{"formula": "Ta3S", "sg": "Pm-3n, cubic", "xc": "r2SCAN", "cell volume (8 atoms) [Å³]": 131.1}
{"formula": "BaCaSnSb2", "sg": "C2", "xc": "PET-MAD-S 1.6 (machine-learned potential)", "cell volume [Å³]": 330.7, "number of atoms in the cell": 10}
{"formula": "Tl2HgO2", "sg": "Cmce, orthorhombic", "xc": "rev-vdW-DF2", "cell volume (Z = 4) [Å³]": 450.2}
{"formula": "Ni3Si", "sg": "P63/mmc, hexagonal", "xc": "r2SCAN", "cell volume [Å³]": 83.36, "number of formula units Z": 2}
{"formula": "Si2Te", "sg": "Cmcm, orthorhombic", "xc": "r2SCAN+rVV10", "cell volume [Å³]": 310.8, "number of atoms in the cell": 12}
{"formula": "Mg4Te5O3", "sg": "R3", "xc": "rMS-RPBEl", "cell volume (hexagonal axes, Z = 3) [Å³]": 745.9}
{"formula": "Mg2HfPO6", "sg": "R3, rhombohedral", "xc": "SevenNet-0 (machine-learned potential)", "cell volume (hexagonal axes, 30 atoms) [Å³]": 354.4}
{"formula": "wurtz-stannite Li2CdSnS4", "xc": "r2SCAN", "cell volume (Z = 2) [Å³]": 365.4}
{"formula": "tetragonal BiOBr", "xc": "vdW-DF2", "cell volume [Å³]": 142.3, "number of atoms in the cell": 6}
{"formula": "Na2AgAsS4", "sg": "I-4, tetragonal", "xc": "LDA", "cell volume [Å³]": 344.7, "number of formula units Z": 2}
{"formula": "BeCd2Zn2Te5", "sg": "R3m, rhombohedral", "xc": "r2SCAN", "cell volume (hexagonal axes, 30 atoms) [Å³]": 899.1}
{"formula": "CuAlO2", "sg": "P3m1, trigonal", "xc": "SevenNet-0 (machine-learned potential)", "cell volume (4 atoms) [Å³]": 45.18}
{"formula": "Y2Pt10Zn3Ga", "sg": "Amm2", "xc": "PET-OMat-S (machine-learned potential)", "cell volume [Å³]": 516.8, "number of atoms in the cell": 32}
{"formula": "Mg2Mn2Ta2O9", "sg": "P-3c1", "xc": "HSE06", "cell volume [Å³]": 338.1, "number of formula units Z": 2}
{"formula": "U2NiC2", "sg": "I4/mmm, tetragonal", "xc": "r2SCAN", "cell volume [Å³]": 145.8, "number of atoms in the cell": 10, "volume per atom [Å³]": 14.58}
{"formula": "Na3BO3", "sg": "Pmmn, orthorhombic", "xc": "HSE06", "cell volume [Å³]": 177.8, "number of atoms in the cell": 14, "volume per atom [Å³]": 12.70}
{"formula": "CsReCl6", "sg": "R-3, rhombohedral", "xc": "PBEsol", "cell volume (hexagonal axes) [Å³]": 662.1, "number of formula units Z": 3}
{"formula": "CaBi2Te4", "sg": "R-3m, rhombohedral", "xc": "r2SCANh", "cell volume (hexagonal axes) [Å³]": 746.8, "number of atoms in the cell": 21, "volume per atom [Å³]": 35.56}
{"formula": "PdRu3Si4", "sg": "Amm2, orthorhombic", "xc": "PBEsol", "cell volume (16 atoms) [Å³]": 211.3}
{"formula": "Ta3V2Si3B", "sg": "P63/mcm, hexagonal", "xc": "LDA", "cell volume [Å³]": 234.4, "number of atoms in the cell": 18}
{"formula": "La3AuGa2", "sg": "P4/mmm", "xc": "PBEsol", "cell volume [Å³]": 153.1, "number of atoms in the cell": 6}
{"formula": "CuAu-ordered Ga2PAs", "sg": "P-4m2, tetragonal", "xc": "PBEsol", "cell volume (4 atoms) [Å³]": 85.41, "volume per atom [Å³]": 21.35}
{"formula": "Lu2RhIr", "sg": "Fm-3m, cubic", "xc": "r2SCAN", "cell volume [Å³]": 296.3, "number of atoms in the cell": 16}
{"formula": "3R-WS2", "sg": "R3m", "xc": "GFN1-xTB (tight binding)", "remark": "doubtful: it relaxed to a cell whose proportions differ from the given one's by over 8%", "cell volume (hexagonal axes, 9 atoms) [Å³]": 152.5}
{"formula": "BaSrCa2O2Te2", "sg": "P3m1, trigonal", "xc": "LDA", "cell volume [Å³]": 221.2, "number of formula units Z": 1}
{"formula": "SrB4O7", "sg": "P41212", "xc": "HSE06", "cell volume [Å³]": 401.8, "number of formula units Z": 4, "volume per atom [Å³]": 8.370}
{"formula": "HfTi2SiC4", "sg": "P3m1", "xc": "HSE06", "cell volume [Å³]": 103.5, "number of atoms in the cell": 8}
{"formula": "SrLa2GaN", "sg": "P4/mmm, tetragonal", "xc": "r2SCAN+rVV10", "cell volume (5 atoms) [Å³]": 131.2}
{"formula": "HfSn3O8", "sg": "C2/m, monoclinic", "xc": "PBEsol", "cell volume [Å³]": 294.5, "number of atoms in the cell": 24}
{"formula": "Mn3CuIn10", "sg": "P63/mmc, hexagonal", "xc": "PBE", "cell volume (28 atoms) [Å³]": 606.5}
{"formula": "ZrH3", "sg": "Fm-3m, cubic", "xc": "PBE", "cell volume (16 atoms) [Å³]": 113.3, "volume per atom [Å³]": 7.080}
{"formula": "Rb2Sn2S5", "sg": "C2/c", "xc": "r2SCAN+rVV10", "cell volume [Å³]": 991.4, "number of atoms in the cell": 36}